{"compound": "delta-AuSn", "space_group": "P63/mmc", "method": "HSEsol", "density of states within about 0.4 eV of the Fermi level [states/eV per atom]": 0.275}
{"compound": "ZnSr₂SbN", "space_group": "P2₁/m, no. 11", "method": "r2SCAN and r2SCAN+rVV10", "static dielectric constant": 16.7}
{"compound": "Ag₄TeS₄", "space_group": "I4/m, no. 87", "method": "DFT-r2SCAN", "nearest neighbours (Ag–S) [Å]": 2.44, "nearest neighbours (Te–S) [Å]": 2.62}
{"compound": "Ag₂BrF₂", "space_group": "Immm, no. 71", "method": "DFT-r2SCAN", "nearest neighbours (Ag–F) [Å]": 2.27, "nearest neighbours (Ag–Br) [Å]": 2.64}
{"compound": "Ca2ZnBiSb", "space_group": "Cmc21", "method": "r2SCAN+rVV10", "shear modulus [GPa]": 26.1, "Young's modulus [GPa]": 64.4, "Poisson ratio": 0.24, "density [g/cm³]": 5.59, "hydrostatic bulk modulus [GPa]": 38.1, "universal anisotropy index": 0.74}
{"compound": "Sn₅InMg₄", "space_group": "P4/mmm, no. 123", "method": "DFT-r2SCAN", "bulk modulus [GPa]": 47}
{"compound": "GaAl₂Co₂Si", "space_group": "Imma, no. 74", "method": "MACE-MPA-0 (machine-learned potential)", "lowest optical phonon at the zone centre (negative if imaginary) [cm⁻¹]": 125.7}
{"compound": "GaNiTa₄", "space_group": "P4/mcc, no. 124", "method": "DFT-r2SCAN", "interband ε2 (0.5 eV)": 60, "interband ε2 (0.75 eV)": 45, "interband ε2 (1 eV)": 41, "interband ε2 (1.25 eV)": 32, "interband ε2 (1.5 eV)": 30, "interband ε2 (2 eV)": 29}
{"compound": "In₂Ca₃Si₃O₁₂", "space_group": "Ia-3d, no. 230", "system": "V(Ca), defect formation energy minimized over growth conditions", "method": "r2SCAN with HSE06 band edges", "remark": "further charges may be stable", "formation energy with Fermi level in mid gap [eV]": 1.83}
{"compound": "ordered Mg₀.₅Zn₀.₅O", "space_group": "R-3m, no. 166", "system": "(10-14) facet, MgZnO₂-terminated, with MgZnO₂ beneath, from the bulk band edges", "method": "DFT-HSE06", "surface ionization energy [eV]": 6.07}
{"compound": "Cd(CH₄N₂S)₂(SCN)₂·2H₂O", "space_group": "P-1, no. 2", "method": "r2SCAN+rVV10", "electron mass (at 4° from [1−10]) [m_e]": 1.2, "electron mass (at 10° from [11−1]) [m_e]": 1.8, "electron mass (at 7° from [111]) [m_e]": 7.2}
{"compound": "P-4m2 AlInP2(112) [zincblende (110)] on Pm-3m RbCaF3(110)", "method": "r2SCAN+rVV10", "work of separation [J/m²]": 1.01, "shortest distance across [Å]": 1.75, "interface dipole [eV]": 1.01}
{"compound": "Pd₆FeHf", "space_group": "P4/mmm, no. 123", "system": "-1.6% (001) biaxial strain", "method": "HSE12s", "calculated band gap [eV]": 0.00}
{"compound": "ReMgN₃", "space_group": "C2/c, no. 15", "method": "DFT-HSE06", "calculated least direct gap [eV]": 1.78}
{"compound": "C₂₂H₃₄O₄", "space_group": "P-1, no. 2", "method": "r2SCAN+rVV10 shifted to the HSE06 gap", "refractive index at long wavelengths": 1.63, "electronic permittivity": 2.67, "refractive index at 589 nm": 1.65, "birefringence at long wavelengths": 0.093, "birefringence at 589 nm": 0.102, "Abbe number": 58}
{"compound": "CuGaS₂(110) covered by Li₂Te(110)", "method": "r2SCAN+rVV10 with HSE06 band edges", "valence offset (film less substrate) [eV]": -0.102, "conduction offset (film less substrate) [eV]": 0.634}
{"compound": "CuAgS", "space_group": "Cmcm, no. 63", "method": "DFT-r2SCAN", "remark": "without LO-TO splitting", "highest zone-center phonon frequency [cm⁻¹]": 303}
{"compound": "AgSnO₅P", "space_group": "C2/c, no. 15", "method": "DFT-r2SCAN", "vibrational free energy (50 K) [meV/atom]": 78, "vibrational free energy (100 K) [meV/atom]": 76, "vibrational free energy (200 K) [meV/atom]": 65, "vibrational free energy (298 K) [meV/atom]": 47, "vibrational free energy (600 K) [meV/atom]": -41, "vibrational free energy (1000 K) [meV/atom]": -211}
{"compound": "MgBaNF", "space_group": "P4/nmm, no. 129", "method": "DFT-r2SCAN", "lowest optical phonon at the zone centre (negative if imaginary) [cm⁻¹]": 44.68, "mean electronic relative permittivity": 4.249, "long-wavelength refractive index (mean over directions)": 2.061, "birefringence (extraordinary less ordinary index)": -0.064}
{"compound": "NpKCsF₆", "space_group": "P-31c, no. 163", "method": "r2SCAN+U", "nearest neighbours (Np–F) [Å]": 2.17, "nearest neighbours (K–F) [Å]": 2.66, "nearest neighbours (Cs–F) [Å]": 3.03}
{"compound": "GdRaSi₄N₇", "space_group": "P6₃mc, no. 186", "method": "DFT-r2SCAN", "field gradient Vzz (Ra) [×10²¹ V/m²]": -0.46, "field gradient's asymmetry (Ra)": 0.00, "field gradient Vzz (Gd) [×10²¹ V/m²]": -3.49, "field gradient's asymmetry (Gd)": 0.00, "quadrupole coupling size (Gd) [MHz]": 107, "highest NQR line (Gd) [MHz]": 53.7}
{"compound": "Sc2SbTe", "space_group": "P4/mmm", "method": "r2SCAN+rVV10", "colour CIELAB (L*)": 65, "colour CIELAB (a*)": 0.00, "colour CIELAB (b*)": -2, "colour CIELAB (C*)": 2}
{"compound": "Ta₂Ca₄O₉", "space_group": "P2₁/c, no. 14", "method": "DFT-r2SCAN", "energy above hull [meV/atom]": 0.0, "cohesive energy [eV/atom]": 6.66, "density [g/cm³]": 5.79, "formation energy with spin-orbit coupling [eV/atom]": -3.341}
{"compound": "FeCu3", "space_group": "R-3m", "method": "DFT-r2SCAN", "interband ε2 (0.5 eV)": 53, "interband ε2 (0.75 eV)": 30, "interband ε2 (1 eV)": 27, "interband ε2 (1.25 eV)": 23, "interband ε2 (1.5 eV)": 14, "interband ε2 (2 eV)": 12}
{"compound": "Sn₆Zn₇K₄Sb₁₀", "space_group": "R3m, no. 160", "method": "DFT-r2SCAN", "lattice thermal conductivity in its best direction at 300 K by the Boltzmann equation in r2SCAN [W/(m K)]": 0.94}
{"compound": "ordered In₀.₅Ga₂.₅BSb₄", "space_group": "R3m, no. 160", "system": "-2% [11-20] uniaxial strain", "method": "DFT-PBEsol", "lowest optical phonon at the zone centre (negative if imaginary) [cm⁻¹]": 22.30}
{"compound": "Na2WMoO6", "space_group": "P21/c", "method": "r2SCAN+U", "calculated least direct gap [eV]": 0.74, "calculated band gap with spin-orbit coupling [eV]": 0.53}
{"compound": "InGa₄AsBi₄", "space_group": "R3m, no. 160", "method": "AM05", "remark": "doubtful: it includes the strain energy of another functional's geometry", "formation energy [eV per atom]": 0.02}
{"compound": "Hg₃As₄O₈", "space_group": "P2₁/c, no. 14", "method": "r2SCAN+rVV10", "density [g/cm³]": 6.17, "energy above competing phases [meV/atom]": 96, "cohesive energy [eV/atom]": 3.45}
{"compound": "SNF3", "space_group": "Pnma", "system": "at 6 GPa", "method": "HSE06+D3", "longest distance from N to its first shell of neighbours [Å]": 1.397}
{"compound": "In7P4As2Sb", "space_group": "R3m", "method": "DFT-PBEsol", "remark": "without LO-TO splitting", "highest zone-center phonon frequency [cm⁻¹]": 318}
{"compound": "SnPtNb₂", "space_group": "P4/mmm, no. 123", "method": "DFT-r2SCAN", "field gradient Vzz (Nb) [×10²¹ V/m²]": -5.19, "quadrupole coupling size (Nb) [MHz]": 40.2, "highest NQR line (Nb) [MHz]": 6.66, "field gradient Vzz (Sn) [×10²¹ V/m²]": -13.3, "field gradient's asymmetry (Sn)": 0.00}